DFT results

L10 FePd (P4/mmm)
functional: SevenNet-0 (machine-learned potential)
unit-cell volume: 27.58 Å³
number of formula units Z: 1

ordered Hf0.5Zr0.5O2 (P-1, No. 2)
functional: r²SCAN
volume of the unit cell (12 atoms): 140.0 Å³
volume per atom: 11.67 Å³